Simulation summary

RhBaCl6 in #166 was studied in MS0, where its unit cell volume (hexagonal axes, 24 atoms) equals 620.2 Å³.